Calculated properties

Q: What does HSE06 hybrid DFT give for the O vacancy adjacent to a Sr-on-La substitution in hexagonal La$_{2}$O$_{3}$ (remark: shallow levels aren't counted)?
A: The most positive stable net charge is 1 e and the lowest stable net charge is -3 e.

Task: estimate the HSE06 hybrid DFT result for N on O's site next to Y on Zr's site in ZrSiO4 in I41/amd (remark: N_O–Y_Zr(+4) may not be converged; the host may rearrange around N_O–Y_Zr(+4); shallow levels aren't counted).
Answer: most positive stable net charge 4 e

Q: What does HSE06 hybrid DFT give for Cl on C's site in 4H-SiC in P63mc (remark: shallow levels aren't counted)?
A: The most positive stable net charge is 3 e and the lowest stable net charge is -1 e.

Task: estimate the HSE06 hybrid DFT result for the In vacancy adjacent to an Al-on-Zn substitution in InGaZnO$_{4}$ in No. 10 (alloy with ordered site occupancy) (remark: Al_Zn–v_In(+1) can rearrange into a lower defect; the host may rearrange around Al_Zn–v_In(+1); Al_Zn–v_In can rearrange into a lower defect; shallow levels aren't counted).
Answer: most positive stable net charge 1 e